[HSE06] monoclinic As2 Cu1 Y1 [#12], Al dopant on an As site (4-fold site), 1 out of 16 (remark: doubtful: the cells may differ in a second way, such as a distortion that only some of them made, so their differences needn't come from the stated change): substitution energy = 2.39 eV
[HSE06] GeSnS (Ge fraction 0.107) [#62], chemically disordered alloy: computed electronic band gap = 1.24 eV
[AM05] trigonal C1 Mo2 [#162]: mean density of states in a window of roughly ±0.4 eV centred on EF = 0.653 states/eV per atom
[r²SCAN] orthorhombic Nb1 Rh1 [#51]: imaginary part of the interband dielectric function at 3 eV = 20, imaginary part of the interband dielectric function at 5 eV = 14
[r²SCAN+rVV10 shifted to the HSE06 gap] triclinic Hg1 In2 S3 Te1 [#1]: refractive index in the long-wavelength limit = 2.64, optical dielectric constant = 6.96, optical constant n at 589 nm = 3.00, optical birefringence (λ → ∞) = 0.093, birefringence (λ = 589 nm) = 0.134, threshold energy for direct absorption of 1 per micrometer = 1.78 eV
[WC] TaZnSi2 [P4/mmm] (remark: doubtful): average electron speed at the Fermi level = 5.190 10⁵ m/s
[r²SCAN] orthorhombic Ga5 Ru6 Sc1 [#65]: atomic volume = 13.9 Å³ per atom
[r²SCAN + spin-orbit coupling] orthorhombic Cr1 Mn1 Ru2 [#38]: magneto-crystalline anisotropy energy density K_MCA = 2.40 MJ/m³, E_MAE = 0.40 meV per magnetic atom